Simulation summary

## barium manganese fluoride (Cmc21)
PBE+U results
unit-cell volume: 403.2 Å³
number of atoms in the cell: 24

## Ti (P6/mmm)
PBEsol results
unit-cell volume (3 atoms): 49.41 Å³

## Fe2Al3Si (Fd-3m)
r2SCAN results
unit-cell volume: 1235 Å³
number of formula units Z: 16
volume per atom: 12.86 Å³

## Sb2TeZn (R3m)
r2SCAN+D3(BJ) results
unit-cell volume (hexagonal axes): 369.6 Å³
number of atoms in the cell: 12

## α-cristobalite silica
PBEsol results
unit-cell volume: 177.7 Å³
number of formula units Z: 4

## scandium gallium nitride (ScGaN2) (C2/m)
LDA results
unit-cell volume (16 atoms): 162.4 Å³

## silver lithium selenide (AgLiSe) (F-43m)
revTPSS results
unit-cell volume (Z = 4): 235.7 Å³

## Al6O24Pb2Si6Sn (P-3)
r2SCAN results
unit-cell volume: 536.6 Å³
number of atoms in the cell: 39

## zirconium trichloride (P-31m)
vdW-DF-C09 results
unit-cell volume (Z = 2): 187.2 Å³

## BiNpO4(OH)2 (P-1)
r2SCAN results
unit-cell volume: 128.7 Å³
number of atoms in the cell: 10
volume per atom: 12.87 Å³

## rock-salt barium selenide
PBEsol results
unit-cell volume (Z = 4): 283.0 Å³

## scandium hafnium carbide (Sc3HfC3) (I4132)
LDA results
unit-cell volume: 786.2 Å³
number of formula units Z: 8

## Ti-Mo-Ni compound Ti4MoNi (P4/mmm)
MACE-MPA-0 (machine-learned potential) results
unit-cell volume (6 atoms): 93.18 Å³

## calcium mercury titanium oxide (CaHgTi2O6) (C2/c)
r2SCAN results
unit-cell volume: 575.6 Å³
number of atoms in the cell: 40
volume per atom: 14.39 Å³

## LaAg2Ga2 (I4/mmm)
LDA results
unit-cell volume (Z = 2): 197.7 Å³

## S4Sn3Te2 (P3m1)
rev-vdW-DF2 results
unit-cell volume: 232.2 Å³
number of atoms in the cell: 9
volume per atom: 25.80 Å³

## Rb2HgSiSe4 (I-42m)
HISS results
unit-cell volume: 473.0 Å³
number of formula units Z: 2

## ruthenium antimonide (RuSb) (Pnma)
r2SCAN results
unit-cell volume: 148.0 Å³
number of formula units Z: 4

## 5H-BaCrO3 (P-3m1)
SevenNet-0 (machine-learned potential) results
remark: not the ground state
unit-cell volume: 335.7 Å³
number of atoms in the cell: 25

## SrAs2Se4 (P1)
r2SCAN results
unit-cell volume (7 atoms): 208.3 Å³

## Na3Mn2NpSe6 (C2/m)
r2SCAN results
unit-cell volume: 560.4 Å³
number of atoms in the cell: 24

## manganese ruthenium gallium antimonide (Mn3RuGaSb5) (P3m1)
r2SCAN+rVV10 results
unit-cell volume (Z = 2): 439.2 Å³
volume per atom: 21.96 Å³

## AlB8InP6Sb4 (Pm)
PBEsol results
unit-cell volume: 321.6 Å³
number of atoms in the cell: 20

## tungsten molybdenum manganese boride (WMoMnB2) (Cmmm)
PBEsol results
unit-cell volume (Z = 4): 207.6 Å³